Simulation summary

| crystal | symmetry | case | theory | calculated band gap [eV] | measured |
|---|---|---|---|---|---|
| ordered W₀.₅Mo₀.₅O₃ | P1, No. 1 | - | GW (G0W0@r2SCAN) | 3.71 | - |
| wurtzite GaN | - | under biaxial strain of -0.75% in the (0001) plane | AM05 | 2.04 | unstrained GaN (wurtzite, P63mc): band gap 3.39 eV (298 K) |
| ZrMgO₃ | R3c, No. 161 | - | HSE | 6.46 | - |
| ordered Cd₀.₇₅Zn₀.₂₅S | P3m1, No. 156 | under biaxial strain of -1.2% in the (0001) plane | HSE06@PBE | 2.32 | - |